Computed values

r2SCAN+rVV10 gives Ra2Zn2Sb2O [P6_3/mmc, No. 194] an average atomic basin volume of radium from Bader analysis of 30.8 Å3, an average atomic basin volume of zinc from Bader analysis of 17.0 Å3, an average atomic basin volume of antimony from Bader analysis of 41.7 Å3 and an average atomic basin volume of oxygen from Bader analysis of 14.2 Å3.
r2SCAN meta-GGA predicts that intermetallic ZrTi4In [Cmmm, No. 65] has an average atomic basin volume of zirconium from Bader analysis of 19.8 Å3, an average atomic basin volume of titanium from Bader analysis of 16.5 Å3 and an average atomic basin volume of indium from Bader analysis of 27.8 Å3.
r2SCAN meta-GGA gives Ni3Se8 (nickel selenide) [R-3, No. 148] an average atomic basin volume of nickel from Bader analysis of 11.3 Å3 and an average atomic basin volume of selenium from Bader analysis of 22.4 Å3.
r2SCAN meta-GGA gives intermetallic Nb3V4W2 [P-3m1, No. 164] an average atomic basin volume of niobium from Bader analysis of 16.2 Å3, an average atomic basin volume of vanadium from Bader analysis of 11.7 Å3 and an average atomic basin volume of tungsten from Bader analysis of 21.4 Å3.
r2SCAN meta-GGA gives Y3RuO7 (yttrium ruthenium oxide) [C222_1, No. 20] an average atomic basin volume of yttrium from Bader analysis of 12.3 Å3, an average atomic basin volume of ruthenium from Bader analysis of 10.0 Å3 and an average atomic basin volume of oxygen from Bader analysis of 13.6 Å3.
r2SCAN meta-GGA gives Y2RuPt3Ge4 (yttrium ruthenium platinum germanide) [P-4m2, No. 115] an average atomic basin volume of yttrium from Bader analysis of 15.4 Å3, an average atomic basin volume of ruthenium from Bader analysis of 19.0 Å3, an average atomic basin volume of platinum from Bader analysis of 23.3 Å3 and an average atomic basin volume of germanium from Bader analysis of 15.3 Å3.
r2SCAN+U predicts that SrCuF4 (strontium copper fluoride) [Cmc2_1, No. 36] has an average atomic basin volume of strontium from Bader analysis of 16.8 Å3, an average atomic basin volume of copper from Bader analysis of 8.9 Å3 and an average atomic basin volume of fluorine from Bader analysis of 14.0 Å3.
r2SCAN+rVV10 predicts that CuGeSe3 [P2_1/m, No. 11] has an average atomic basin volume of copper from Bader analysis of 14.6 Å3, an average atomic basin volume of germanium from Bader analysis of 15.7 Å3 and an average atomic basin volume of selenium from Bader analysis of 29.3 Å3.
r2SCAN meta-GGA gives intermetallic KPtSn3 [I4mm, No. 107] an average atomic basin volume of potassium from Bader analysis of 20.1 Å3, an average atomic basin volume of platinum from Bader analysis of 29.5 Å3 and an average atomic basin volume of tin from Bader analysis of 28.2 Å3.
r2SCAN meta-GGA gives intermetallic Y3Ni4Zn7 [C2/m, No. 12] an average atomic basin volume of yttrium from Bader analysis of 15.2 Å3, an average atomic basin volume of nickel from Bader analysis of 16.9 Å3 and an average atomic basin volume of zinc from Bader analysis of 16.0 Å3.
r2SCAN meta-GGA gives Cu2ZrSe3 [C2/m] an average atomic basin volume of copper from Bader analysis of 14.0 Å3, an average atomic basin volume of zirconium from Bader analysis of 13.6 Å3 and an average atomic basin volume of selenium from Bader analysis of 28.6 Å3.
r2SCAN meta-GGA predicts that NiCo3As3S5 [R3] has an average atomic basin volume of nickel from Bader analysis of 10.6 Å3, an average atomic basin volume of cobalt from Bader analysis of 10.2 Å3, an average atomic basin volume of arsenic from Bader analysis of 16.5 Å3 and an average atomic basin volume of sulfur from Bader analysis of 16.8 Å3.